Computed values

Q: What does r2SCAN with HSE06 band edges give for a H_i center in Mg3ZnO4 in Cmmm (in the growth regime where the defect forms most readily)?
A: The formation energy with Fermi level in mid gap is 1.92 eV.